Rb$_2$PaI$_5$Cl (I4mm, no. 107); r2SCAN+rVV10; total magnetic moment 0.00 μB per formula unit
vanadium platinum sulfide (VPtS$_4$) (P2/m, no. 10); DFT (LDA) (remark: another spin order may be lower); total magnetic moment 1.07 μB per formula unit
LuAsO$_4$ (I4$_1$/amd, no. 141); hybrid DFT (HSE06); total magnetic moment 0.00 μB per formula unit
intermetallic MnZn (P4/mmm, no. 123); MS-PBEl (remark: doubtful; another spin order may be lower); total magnetic moment 3.28 μB per formula unit
intermetallic Th$_3$Ni$_3$Sn$_4$ (I$\bar{4}$3d, no. 220); DFT (r2SCAN); total magnetic moment 0.00 μB per formula unit
magnesium scandium nitride (Mg$_3$ScN$_3$) (P1, no. 1); DFT (r2SCAN); total magnetic moment 0.00 μB per formula unit
barium ruthenium tantalum oxide (Ba$_2$RuTaO$_6$) (Fm$\bar{3}$m, no. 225); DFT (r2SCAN); total magnetic moment 1.00 μB per formula unit
iron antimonide (FeSb$_2$) (Pa$\bar{3}$, no. 205); DFT (r2SCAN) (remark: another spin order may be lower); total magnetic moment 1.94 μB per formula unit
Y$_2$Si$_2$O$_7$ (P$\bar{1}$, no. 2); r2SCAN+rVV10; total magnetic moment 0.00 μB per formula unit
sodium zinc indium telluride (NaZn$_2$InTe$_4$) (I$\bar{4}$, no. 82); r2SCAN+rVV10; total magnetic moment 0.00 μB per formula unit
strontium chromium oxide (Sr$_2$CrO$_5$) (C2/m, no. 12); r2SCAN+U; total magnetic moment 0.00 μB per formula unit
palladium indium arsenide (Pd$_2$InAs) (P2$_1$/c, no. 14); DFT (r2SCAN); total magnetic moment 0.00 μB per formula unit